Computed values

Au2GaPd6 [P42/mnm, tetragonal] / DFT (r2SCAN) / unit cell volume 278.1 Å³ / number of atoms in the cell 18 / volume per atom 15.45 Å³
GeTaV [Imma, orthorhombic] / PET-OMat-S (machine-learned potential) / unit cell volume 183.9 Å³ / number of formula units Z 4
indium niobate (InNbO4) [Cmmm, orthorhombic] / MACE-MPA-0 (machine-learned potential) / unit cell volume 155.6 Å³ / number of formula units Z 2
AlB2Os5V2 [P4/mbm, tetragonal] / DFT (PBE) / unit cell volume 249.8 Å³ / number of formula units Z 2
Ba2INaO6 [P21, monoclinic] / DFT (PBE) / unit cell volume (Z = 2) 334.8 Å³
Br2Ca6ClP3 [P31m, trigonal] / PET-OMAD-S (machine-learned potential) / unit cell volume (Z = 1) 344.0 Å³
PtSe3TaTe [Cm, monoclinic] / r2SCAN+D3(BJ) / unit cell volume (Z = 2) 282.4 Å³ / volume per atom 23.54 Å³
AlN2P [Pmma, orthorhombic] / DFT-LDA / unit cell volume 88.44 Å³ / number of formula units Z 2
ordered Si0.5Sn0.25Ge0.25 [P31m, trigonal] / DFT (r2SCAN) / unit cell volume (12 atoms) 288.9 Å³
Mg5PdZn [P4/mmm, tetragonal] / r2SCAN+SOC / unit cell volume (7 atoms) 139.5 Å³
Co2GaAl4 [Cmcm] / DFT (r2SCAN) / unit cell volume (Z = 8) 756.0 Å³
N4SiSnZn2 [Pc, monoclinic] / PBE+D3(BJ) / unit cell volume 191.6 Å³ / number of formula units Z 2
AgLa2Rh2 [P2/m, monoclinic] / HSE12s / unit cell volume 119.0 Å³ / number of atoms in the cell 5
GaLa2Pd [Imma, orthorhombic] / DFT (r2SCAN) / unit cell volume 428.3 Å³ / number of formula units Z 4
rock-salt YbS [Fm-3m] / OFR2 / unit cell volume 165.7 Å³ / number of formula units Z 4
MnV3O4 [I4/mmm] / r2SCAN+U / unit cell volume (16 atoms) 163.8 Å³